Simulation summary

[PBEsol+DMFT] In6MnZr3 (No. 6): largest lasting moment of a d shell in the paramagnet = 3.644 μB, largest instantaneous moment of a d shell = 3.762 μB
[PBEsol+DMFT] ZnCoBa2O2S2 (No. 156), using the Sr2CoZnO2S2 cell parameters: largest lasting moment of a d shell in the paramagnet = 2.792 μB, largest instantaneous moment of a d shell = 2.835 μB
[PBEsol+DMFT] CrGa2O4 (P-3m1): largest lasting moment of a d shell in the paramagnet = 2.996 μB, largest instantaneous moment of a d shell = 3.098 μB
[PBEsol+DMFT] TiW2HfO8 (No. 44), (010) surface, 10.2-Å-thick slab: largest lasting moment of a d shell in the paramagnet = 0.052 μB, largest instantaneous moment of a d shell = 1.265 μB, mass enhancement of the quasiparticles = 1.013
[PBEsol+DMFT] ZnFeMnW (No. 216), using the WMnFeAl cell parameters: largest lasting moment of a d shell in the paramagnet = 0.761 μB, largest instantaneous moment of a d shell = 2.024 μB, mass enhancement of the quasiparticles = 1.621
[PBEsol+DMFT] Co6MgSbAs3 (No. 187), neutral Co vacancy defect (4-fold site), 33-atom simulation cell: largest lasting moment of a d shell in the paramagnet = 0.346 μB, largest instantaneous moment of a d shell = 1.456 μB
[PBEsol+DMFT] Hf6NiGa2 (P-62m): largest lasting moment of a d shell in the paramagnet = 0.033 μB, largest instantaneous moment of a d shell = 1.067 μB, mass enhancement of the quasiparticles = 1.012
[PBEsol+DMFT] Ni3Pd3Co4 (No. 156): largest lasting moment of a d shell in the paramagnet = 1.448 μB, largest instantaneous moment of a d shell = 1.836 μB, mass enhancement of the quasiparticles = 2.967
[PBEsol+DMFT] Rh2CoFe5 (No. 139), -0.75% (001) biaxial strain: largest lasting moment of a d shell in the paramagnet = 2.474 μB, largest instantaneous moment of a d shell = 2.725 μB
[PBEsol+DMFT] CuCrO2 (P63/mmc), +1.5% biaxial strain in the (0001) plane: largest lasting moment of a d shell in the paramagnet = 2.927 μB, largest instantaneous moment of a d shell = 3.066 μB
[PBEsol+DMFT] VK2Br6 (No. 225): largest lasting moment of a d shell in the paramagnet = 1.125 μB, largest instantaneous moment of a d shell = 1.756 μB
[PBEsol+DMFT] Mo2NbO8 (No. 164), using the CrMo2O8 cell parameters: largest lasting moment of a d shell in the paramagnet = 0.164 μB, largest instantaneous moment of a d shell = 1.397 μB, mass enhancement of the quasiparticles = 1.056
[PBEsol+DMFT] Co3Fe4 (No. 139): largest lasting moment of a d shell in the paramagnet = 2.272 μB, largest instantaneous moment of a d shell = 2.591 μB
[PBEsol+DMFT] Rh4Ir (No. 87): largest lasting moment of a d shell in the paramagnet = 0.114 μB, largest instantaneous moment of a d shell = 1.310 μB, mass enhancement of the quasiparticles = 1.177
[PBEsol+DMFT] FeSc2Si2 (No. 12): largest lasting moment of a d shell in the paramagnet = 0.236 μB, largest instantaneous moment of a d shell = 1.729 μB, mass enhancement of the quasiparticles = 1.159
[PBEsol+DMFT] Mo2MnMgO8 (No. 3), +1% (010) biaxial strain: largest lasting moment of a d shell in the paramagnet = 4.780 μB, largest instantaneous moment of a d shell = 4.804 μB
[PBEsol+DMFT] InCuNiCo (No. 47): largest lasting moment of a d shell in the paramagnet = 1.121 μB, largest instantaneous moment of a d shell = 1.641 μB, mass enhancement of the quasiparticles = 3.537
[PBEsol+DMFT] Mn7Pd (No. 225), -1% (001) biaxial strain: largest lasting moment of a d shell in the paramagnet = 1.056 μB, largest instantaneous moment of a d shell = 2.327 μB, mass enhancement of the quasiparticles = 2.342
[PBEsol+DMFT] Zn4FeMn (No. 71), +2.25% [100]/[001] shear strain: largest lasting moment of a d shell in the paramagnet = 3.072 μB, largest instantaneous moment of a d shell = 3.281 μB
[PBEsol+DMFT] NiMnRh4Se12 (No. 2): largest lasting moment of a d shell in the paramagnet = 1.101 μB, largest instantaneous moment of a d shell = 2.125 μB, mass enhancement of the quasiparticles = 1.709
[PBEsol+DMFT] Ni4Co3 (No. 12): largest lasting moment of a d shell in the paramagnet = 1.182 μB, largest instantaneous moment of a d shell = 1.723 μB, mass enhancement of the quasiparticles = 2.758
[PBEsol+DMFT] Cu5Co4 (No. 139), using the Pd4Cu5 cell parameters: largest lasting moment of a d shell in the paramagnet = 1.609 μB, largest instantaneous moment of a d shell = 1.857 μB
[PBEsol+DMFT] Cu10RhPt (No. 12): largest lasting moment of a d shell in the paramagnet = 0.098 μB, largest instantaneous moment of a d shell = 1.092 μB, mass enhancement of the quasiparticles = 1.056
[PBEsol+DMFT] C14H16Cu2N8S4 (No. 2), external pressure of 1.5 GPa: largest lasting moment of a d shell in the paramagnet = 0.100 μB, largest instantaneous moment of a d shell = 0.429 μB